{"compound": "orthorhombic GeMoTi", "space_group": "Pmmn", "method": "DFT-PBEsol", "unit cell volume [Å³]": 93.29, "number of formula units Z": 2}
{"compound": "orthorhombic O₄TaTi", "space_group": "Pmma", "method": "r2SCAN+U", "unit-cell volume [Å³]": 151.2, "number of atoms in the cell": 12}
{"compound": "cubic DyInNi₄", "space_group": "F-43m", "method": "DFT-r2SCAN", "volume of the unit cell [Å³]": 338.9, "number of formula units Z": 4, "volume per atom [Å³]": 14.12}
{"compound": "tetragonal Ag₃Cl₄Li", "space_group": "I-42m", "method": "MACE-MPA-0+D3(BJ) (machine-learned potential)", "conventional cell volume [Å³]": 398.3, "number of formula units Z": 2}